Calculated properties

NiSnZr half-Heusler
functional: r2SCAN shifted to the HSE06 gap
n(0): 4.39
ε_inf: 19.3
index of refraction at 589 nm: 4.33
direct absorption onset at α = 1 μm⁻¹: 1.24 eV
calculated energy difference ΔE (absorption onset minus band gap): 0.66 eV
direct absorption onset at α = 10 μm⁻¹: 1.48 eV